Computed values

ZnAlON in I41md by r²SCANh -> static ε_r 22.1
HfNbC in Pmn2₁, orthorhombic by r²SCAN -> real part of the dielectric function at 633 nm 4.3, Im(ε) at 633 nm 17
Sc₅Ni₄Ir in P4/mmm, tetragonal by r²SCAN -> N(E_F) with SOC 0.56 per eV per atom, cohesion energy calculated with SO coupling 5.07 eV per atom
crystalline Ta₃MoN₄–a-HfO₂ interface by r²SCAN with HSE06 band edges (remark: a learned potential made the glass; doubtful) -> barrier height Φ_Bp 3.384 eV
Y₆C₂I₇ in C2/m, monoclinic by r²SCAN+rVV10 -> Y 4d contribution to N(E_F) in states per eV per Y atom 0.56, C 2p contribution to N(E_F) in states per eV per C atom 0.055, I 5p contribution to N(E_F) in states per eV per I atom 0.045
TbMgSn in I4/mmm, tetragonal by r²SCAN -> first-neighbor distance r(Mg–Sn) 3.08 Å, first-neighbor distance r(Tb–Sn) 3.15 Å
NaCaO(OH) in Cmcm, orthorhombic by r²SCAN+rVV10 -> exfoliation energy (E_exf) 21.8 meV Å⁻²
NiPt₂S₄ in Fd-3m, cubic by r²SCAN shifted to the HSE06 gap -> direct absorption coefficient at 589 nm 78 per μm, ideal solar cell efficiency for a 0.5 μm thick absorber with direct absorption only 9.7 %
amorphous SiO₂/largely crystalline HfO₂ with a mixed oxide layer of 75% Ta and 25% Al by r²SCAN with HSE06's opening (remark: a learned potential made the glass) -> calculated band gap E_g of the slab 4.545 eV
half-Heusler HfRhAs by r²SCAN -> first-neighbor distance r(Hf–Rh) 2.62 Å, first-neighbor distance r(Rh–As) 2.62 Å
Hf2VS4Te2, neutral V-on-Te antisite in a sheet, 27-atom cell by r²SCAN+D3(BJ) -> near-Fermi-level density of states (DOS, window half-width ≈ 0.4 eV) 0.259 states/eV per atom, degree of spin polarisation around E_F 77.64 %, total magnetization of the cell 10.55 Bohr magnetons, highest spin moment of any atom 2.899 Bohr magnetons
I4/mcm TiSb₂ (110) on top of Pm-3m Pd₃Sn (111) by r²SCAN+rVV10 -> work of separation per unit area 2.45 J m⁻², minimum distance across the interface d_min 2.58 Å, interfacial contact potential -0.12 eV